intermetallic SrLaIr2Ga2 (P-3m1, No. 164) by r2SCAN → bulk modulus 84 GPa